Ti3Mo in Immm; GGA-PBEsol; transverse speed of sound in a polycrystal 2.911 km/s; elastic Debye temperature 385.2 K; vs experiment: Ti0.75Mo0.25 (alloy, bcc (β), Im-3m): Debye temperature = 320 K (calorimetric, low-temperature specific heat)
rhombohedral Al7AsSb6 in R3m, rhombohedral; GGA-PBEsol; transverse speed of sound in a polycrystal 2.673 km/s; elastic Debye temperature 290.8 K